Computed values

Cu2Nb8O21 (C2/m) by r²SCAN => cell volume V 682.0 Å³, number of formula units Z 2, volume per atom 11.00 Å³
Ca2Ni15Al2 (R-3m) by r²SCAN => cell volume V (hexagonal axes, Z = 3) 719.3 Å³
Ti3HfSi4 (Pm, No. 6) by rev-vdW-DF2 => cell volume V 122.9 Å³, number of formula units Z 1
AgAu (P-6m2, No. 187) by PET-OMAD-S (machine-learned potential) => cell volume V (2 atoms) 33.53 Å³
Sn3AlNi4TaHf3 (P-42m, No. 111) by r²SCAN => cell volume V 215.8 Å³, number of formula units Z 1
Lu3O4Br (P4/mmm) by r2SCAN+D3(BJ)-ATM => cell volume V (Z = 1) 128.3 Å³
YSc4InN6 (Cm) by PBEsol => cell volume V 286.3 Å³, number of formula units Z 2, volume per atom 11.93 Å³
In3AlAs4 (P-43m, No. 215) by r²SCAN => cell volume V 215.4 Å³, number of formula units Z 1
Ga2HgSc3 (P4/mmm, No. 123) by PBEsol => cell volume V 114.3 Å³, number of atoms in the cell 6
ordered PtGe0.5Si0.5 (Pmc2_1, No. 26) by PBE => cell volume V (8 atoms) 129.3 Å³
Sc2Ga2AlN5 (R3m) by MACE-MPA-0 (machine-learned potential) => cell volume V (hexagonal axes) 304.6 Å³, number of formula units Z 3
CeMg2Si2-type Pd2BaAs2 by PET-OMat-S (machine-learned potential) (remark: doubtful: it relaxed to a cell whose proportions differ from the given one's by over 8%) => cell volume V (5 atoms) 113.9 Å³